PtRu (Pmma) was studied in DFT-LDA, where its cell volume V equals 55.76 Å³ and its number of atoms in the cell equals 4.
Co₄CuZnS₈ (F4̄3m) was studied in PET-OMat-S (machine-learned potential), where its volume of the unit cell (Z = 4) equals 873.0 Å³ and its volume per atom equals 15.59 Å³.
Within r²SCAN, triclinic thallium antimony sulfide is found to have a unit cell volume (16 atoms) of 448.0 Å³.
Within r²SCAN, PbGd15O24 (P1) is found to have a unit cell volume (Z = 2) of 1265 Å³.
Within r2SCAN+U, Mn₂SiF₈ (C2/m) is found to have a volume of the conventional unit cell (Z = 2) of 242.2 Å³.
SbOBr (P21/m) was studied in r2SCAN+D4, where its unit cell volume equals 149.3 Å³ and its number of formula units Z equals 2.
IrCdF₆ (R3̄) was studied in SevenNet-0 (machine-learned potential), where its volume of the conventional unit cell (hexagonal axes) equals 373.2 Å³, its number of atoms in the cell equals 24 and its volume per atom equals 15.55 Å³.
NaSrAlF6 (P312) was studied in HSE, where its unit cell volume (Z = 1) equals 126.9 Å³ and its volume per atom equals 14.10 Å³.
Al3Ag (Pm-3m) was studied in EAM (force field), where its unit cell volume equals 66.79 Å³, its number of atoms in the cell equals 4 and its volume per atom equals 16.70 Å³.
Within GGA-PBEsol, MoSrSe₄ (I4₁/a) is found to have a unit-cell volume of 687.2 Å³ and a number of atoms in the cell of 24.
ThGd₂C₂I (P3̄m1) was studied in r²SCAN, where its unit cell volume equals 133.5 Å³, its number of atoms in the cell equals 6 and its volume per atom equals 22.25 Å³.
Within r²SCAN, LuAsTe (Pnma) is found to have a cell volume V of 290.4 Å³, a number of atoms in the cell of 12 and a volume per atom of 24.20 Å³.